Computed values

formula	symmetry	method	result
La6Y5Sc	Immm	r²SCAN	η of the EFG at Sc 0.03
BiO(NO3)	Aem2	r2SCAN+rVV10	magnitude of the N quadrupole coupling constant 0.558 MHz; highest NQR transition frequency for N 0.447 MHz
monoclinic Ta6TeSe2	C2/m	r2SCAN+rVV10	Ta 5d partial density of states at the Fermi level per eV per Ta atom 0.86; Te 5s partial density of states at the Fermi level per eV per Te atom 0.019; Te 5p partial density of states at the Fermi level per eV per Te atom 0.24; Se 4p partial density of states at the Fermi level per eV per Se atom 0.12
tetragonal HfNbMnFe	P4mm	r²SCAN	E_form -0.02 eV atom⁻¹